[r²SCAN] Al3CuZr3Ge2 in P-62m (remark: doubtful: the average over energy may be far from the value at the Fermi level itself, and can even change the other way): density of states within about 0.2 eV of the Fermi level = 0.276 states/eV per atom
[r2SCAN with HSE06 band edges] Cu2GeSe3 (copper germanium selenide) in Cc, vanadium substituting for copper, site 4a at 0.01 0.25 0.5, in the growth that favours it most: formation energy with Fermi level at valence band top (charge +1) = 1.36 eV
[r²SCAN] BiSc2 in I4/mmm: reflectance (450 nm) = 41 %, reflectance (550 nm) = 36 %, reflectance (633 nm) = 34 %, reflectance (650 nm) = 34 %
[r²SCAN] AgZr2(PO4)3 in R-3c: mean phonon frequency (Ag) = 48 cm-1, mean phonon frequency (Zr) = 232 cm-1, mean phonon frequency (P) = 652 cm-1, mean phonon frequency (O) = 495 cm-1
[r2SCAN+rVV10] LaTlBr in P-3m1: hole mass (in the ab plane) = 0.62 m_e, hole mass (along c) = 1.3 m_e
[GGA-PBEsol] Zn4Cd2S2TeSe3 in Cm: hole mass (harmonic mean over directions) = 0.231 m_e
[r2SCAN+rVV10] CdAg2SiSeS3 in Pc: magnetic moment = 0.00 μB per atom
[HSE06 with spin–orbit coupling] Ba2YInO5 in Cmc21, holes (remark: The holes are so heavy that they may hop rather than move in bands, which the calculation assumes): highest power factor over relaxation time (600 K) = 8.1 ×10¹⁰ W/(m K² s), highest power factor over relaxation time (900 K) = 9.0 ×10¹⁰ W/(m K² s)
[r2SCAN+rVV10] Tl3SbCl6 in P21/c: mean Bader charge (Tl) = 0.76 e, mean Bader charge (Sb) = 1.70 e, mean Bader charge (Cl) = -0.66 e
[r²SCAN] alpha-silicon nitride in P31c, +5.4% shear strain between [0001] and [11-20] (remark: doubtful): hole mass (harmonic mean over directions) = 1.373 m_e
[HSE06 with spin–orbit coupling] Bi3NbO7 in P-1, electrons: Seebeck coefficient at 900 K (doping 1e+18 per cm³) = -752 μV/K, Seebeck coefficient at 900 K (doping 1e+19 per cm³) = -554 μV/K, Seebeck coefficient at 900 K (doping 1e+20 per cm³) = -355 μV/K, Seebeck coefficient at 900 K (doping 1e+21 per cm³) = -153 μV/K
[HSE] CdMgTe2 in Cm: electronic permittivity = 5.89, refractive index = 2.43, birefringence = 0.012, reflectance below the gap = 0.173, electronic polarisability = 20.1 Å³ per formula unit
[r2SCAN shifted to the HSE06 gap] NbCaO3 in P-1: calculated onset above band gap = 0.07 eV, efficiency of an ideal solar cell 0.5 μm thick by direct absorption = 23.2 %
[r²SCAN] K2BaNpF8 in I-4m2: energy above hull = 4 meV/atom, cohesive energy = 5.05 eV/atom, density = 4.77 g/cm³, formation energy with spin-orbit coupling = -3.786 eV/atom
[r²SCAN] Ni6BAs2 in P-62m: formation energy = -0.27 eV per atom
[HSE] Be4TeO3 in P-43m: calculated band gap = 0.65 eV